| compound | symmetry | system | functional | result |
|---|---|---|---|---|
| PrNiGe2 | Cmcm | - | r2SCAN | reflectance (450 nm) 47 %; reflectance (550 nm) 46 %; reflectance (633 nm) 48 %; reflectance (650 nm) 49 % |
| SrCuAlGe2 | I-4m2 | - | r2SCAN | formation energy -0.40 eV per atom |
| SrYCuSe3 | Pnma | - | HSE06 | calculated least direct gap 1.93 eV; calculated band gap with spin-orbit coupling 1.88 eV |
| Hf3FeCo2N | Fd-3m | - | r2SCAN | formation energy -0.78 eV per atom |
| Pd3IrGe4 | C2/m | - | r2SCAN | mean distance from the Pd site to its first shell of neighbours 2.783 Å |
| InNbO4 | P2/c | interstitial Nb | HSE06 | zero phonon line (hole capture at charge +4) 2.67 eV; relaxation energy (hole capture at charge +4) 1.27 eV; mean phonon energy (hole capture at charge +4) 65 meV; lower bound on the Huang Rhys factor (hole capture at charge +4) 19.6; classical barrier to nonradiative capture (hole capture at charge +4) 0.39 eV; emission peak if radiative (hole capture at charge +4) 1.40 eV |
| Sc4InGaN2 | P-6m2 | - | r2SCAN | shear modulus 78.6 GPa; Young's modulus 191 GPa; Poisson ratio 0.22; density 4.96 g/cm³; hydrostatic bulk modulus 113 GPa; universal anisotropy index 0.01 |
| BaZnSn2 | Cmcm | - | r2SCAN | electrons per atom (filled shells, Ba 5p) 6.0; band centre from the Fermi level (filled shells, Ba 5p) -14.00 eV; electrons per atom (filled shells, Zn 3d) 10; band centre from the Fermi level (filled shells, Zn 3d) -7.77 eV; electrons per atom (filled shells, Sn 5s) 1.6; band centre from the Fermi level (filled shells, Sn 5s) -7.42 eV |